With r2SCAN + spin-orbit coupling, we obtain for Rb3MoCl6 (P-31c) a spin contribution to the magnetization of 0.10 T. With Boltzmann equation in PET-MAD, on a structure that the potential relaxed and DFT didn't, we obtain for Al3Tl4Ge3O12I (P-43n) (temperature: 300) a coherence (tunnelling) conductivity normalised to total κL at 300 K (BTE, MLIP force constants) of 51.77 %, a four-phonon scattering fraction for heat-carrying phonons at 300 K (BTE, MLIP) of 11.3 %, a mean free path above which phonons carry half of the heat at 300 K (Boltzmann transport, machine-learned potential) of 1.6 nm, a lattice thermal conductivity κa at 300 K (Boltzmann transport, ML potential) of 0.85 W/m-K, a phononic thermal conductivity κph parallel to the crystallographic b axis at 300 K from the BTE with a machine learning potential (MLP) of 0.85 W/m-K and a κL along c at 300 K (MLIP-BTE) of 0.85 W/m-K. Calculations on Ni9CuO10 (P-1) (T = 600 K) with r2SCAN+U yield a 100 × F_cubic/F_harmonic at classical thermal displacements of 25 and a four-phonon share of heat-carrying phonon scattering in per cent of 15. With r2SCAN+rVV10 with HSE06 band edges, we obtain for a Zr_Y center in GaYS3 (Ama2) (remark: further charges may be stable) a donor level (+/0) above Ev of 2.02 eV and a donor level (+/0) below Ec of 0.82 eV. With DFT-r2SCAN, we obtain for ZrHf3C2Se2 (P3m1) a Hf 5d electron count per atom (filled states) of 3.0, a Zr 4d electron count per atom (filled states) of 3.0, a Zr 4d-band center vs. EF (occupied states) of -3.50 eV, a C 2p electron count per atom (filled states) of 3.4, a C 2p-band center vs. EF (occupied states) of -3.93 eV and a Se 4p electron count per atom (filled states) of 4.5. With r2SCAN+rVV10 with HSE06 band edges, we obtain for a B6O(10-11)/cubic GeTe(100) heterostructure a valence band lineup (B6O measured from GeTe) of -1.22 eV and a conduction band lineup (B6O measured from GeTe) of 1.31 eV. Calculations on melt-quenched amorphous Se-As-Ge-Sb (18 at.% As, 17 at.% Ge and 9 at.% Sb, balance Se) with DFT-r2SCAN (remark: a learned potential made the glass) yield a low-frequency dielectric constant of 12.306. With the Boltzmann equation for a metal (r2SCAN, scaled by Ziman's formula, with PBEsol's spin-orbit correction), we obtain for Hf3AlO (Cmcm) a phonon-limited resistivity at 77 K from the Ziman formula (r2SCAN, including any spin-orbit correction) of 7.00 μΩ·cm. Calculations on RhFeCuO4 (P4_122) with r2SCAN+U yield a principal EFG component Vzz at the Rh site of -2.31 ×10²¹ V/m² and a ηQ(Rh) of 0.49. With DFT-r2SCAN, we obtain for Ni4Sb3As (P-6m2) a principal EFG component Vzz at the As site of 5.91 ×10²¹ V/m², a ηQ(As) of 0.00, a magnitude of CQ(As) of 44.4 MHz and a frequency of the uppermost As NQR line of 22.2 MHz. Calculations on Ni3Mg9La (C2/m) with DFT-r2SCAN yield a formation energy of -0.07 eV per atom. With DFT-r2SCAN, we obtain for Pt2Pd6Fe (P4_2/mnm) an average partial charge on iron by Bader partitioning of 0.97 e, an average partial charge on palladium by Bader partitioning of -0.04 e and an average partial charge on platinum by Bader partitioning of -0.38 e. Calculations on YbVAs2O8 (C2/m) with r2SCAN+U yield a nearest-neighbour bond length d(As–O) of 1.66 Å, a nearest-neighbour bond length d(V–O) of 1.90 Å and a nearest-neighbour bond length d(Yb–O) of 2.24 Å. With r2SCAN+rVV10, we obtain for PtCaH2F8 (C2/m) an energy above the convex hull of 56 meV/atom, a cohesive energy of 3.91 eV per atom, a ρ of 4.31 g cm⁻³ and a ΔEf with SOC of -2.251 eV per atom. With DFT-r2SCAN, we obtain for GaRh3O6 (P2/m) an elastic tensor component C46 of 12.8 GPa. With r2SCAN+rVV10, we obtain for C6H6CuN8O4 (P21/c) an energy above the convex hull of 303 meV/atom, a cohesive energy of 4.77 eV per atom and a ρ of 2.14 g cm⁻³. Calculations on ZnH2P2O7 (C2/c) with DFT-r2SCAN yield a nearest-neighbour bond length d(H–O) of 1.01 Å, a nearest-neighbour bond length d(P–O) of 1.48 Å and a nearest-neighbour bond length d(Zn–O) of 1.98 Å. With r2SCAN+rVV10 shifted to the HSE06 gap, we obtain for BeSrKCl5 (C2/c) a direct absorption onset at α = 1 μm⁻¹ of 7.02 eV, a calculated excess of the optical onset over the energy gap of 0.23 eV, a direct absorption onset at α = 10 μm⁻¹ of 7.62 eV, a direct absorption coefficient at 589 nm of 0.00 per μm and an ideal PCE at 0.5 μm absorber thickness (direct transitions only) of 0.0 %. With r2SCAN+rVV10, we obtain for the (101) surface plane of NbTlI3BrCl2 (P1) (remark: may be polar) an E_surf of 0.17 J/m². With DFT-HSE06, we obtain for the (001) surface plane of MnCaF6 (Fm-3m) (slab thickness = 4.0 Å) an E_surf of 0.36 J/m². Calculations on Fe3Si4 (C2/m) with DFT-r2SCAN yield a plasma energy ħω_p of 2.56 eV, an RMS Fermi velocity of 3.38 ×10⁵ m/s, an interconnect figure of merit ρλ of 27.6 ×10⁻¹⁶ Ω m², a plasma frequency along the direction where it is lowest of 1.63 eV, a maximum Drude plasma frequency of 3.33 eV and a ρ × λ (best axis) of 17.7 ×10⁻¹⁶ Ω m². Calculations on Nb3Sc3C5 (Cm) with DFT-r2SCAN yield a ρ of 5.51 g cm⁻³, a cohesive energy of 7.07 eV per atom and a density of states at the Fermi energy of 0.278 per eV per atom. With DFT-r2SCAN, we obtain for AlVNb (Imma) a principal EFG component Vzz at the Nb site of -1.97 ×10²¹ V/m², a ηQ(Nb) of 0.23, a magnitude of CQ(Nb) of 15.2 MHz, a frequency of the uppermost Nb NQR line of 2.52 MHz, a principal EFG component Vzz at the V site of 2.85 ×10²¹ V/m² and a ηQ(V) of 0.47. With r2SCAN + spin-orbit coupling, we obtain for Na3As-type rubidium antimonide (remark: The undoped crystal's own electrons and holes change the coefficient by 10 μV/K or more up to 10¹⁹ per cm³ at 600 K and up to 10²⁰ at 900 K, and the second set's often at heavier doping and lower temperature too. Those values, of which some even have their sign reversed, hang on the gap, and on giving electrons and holes the same relaxation time. r2SCAN usually makes a gap too narrow. HSE06 gives these bands a gap of 0.59 eV) an intrinsic carrier concentration ni at T = 300 K of 6.1e+15 per cm³, an intrinsic carrier concentration ni at T = 600 K of 1.3e+18 per cm³ and an intrinsic carrier concentration ni at T = 900 K of 9.4e+18 per cm³. Calculations on Ca3Pd3Ga2 (Cmcm) with DFT-r2SCAN yield a reflectance at 450 nm of 50 %, a reflectance at 550 nm of 64 %, a reflectance at 633 nm of 67 % and a reflectance at 650 nm of 68 %. With DFT-r2SCAN, we obtain for AuNiRhTa (I-4m2) a formation energy of -0.32 eV per atom. Calculations on InIrMg2 (P6_3/mmc) with DFT-r2SCAN yield a nearest-neighbour bond length d(Ir–In) of 2.67 Å and a nearest-neighbour bond length d(Mg–Ir) of 2.72 Å. With r2SCAN+rVV10, we obtain for CdP8N14 (Cmce) a ρ of 3.69 g cm⁻³, an energy relative to competing phases of -47 meV/atom and a cohesive energy of 4.74 eV per atom. With PET-MAD-S 1.6 (machine-learned potential), we obtain for HfLiNaF6 (P312) an average volume per atom of 12.2 Å³/atom. With DFT-HSE06, we obtain for the (101) surface plane of Bi3AsTe3 (P2_1/m) (top layer Bi, then AsTe3, from the bulk band edges) a CBM depth below vacuum of 4.45 eV. With DFT-r2SCAN, we obtain for Al2LaBa3O8 (P2/c) an avg. Bader vol. (Ba) of 24.8 Å^3, an avg. Bader vol. (La) of 17.6 Å^3, an avg. Bader vol. (Al) of 3.6 Å^3 and an avg. Bader vol. (O) of 16.9 Å^3. Calculations on PtNi6Ca3C2 (R-3m) with DFT-r2SCAN yield a worst-axis resistivity scaling figure of merit ρ0 × λ of 36.6 ×10⁻¹⁶ Ω m².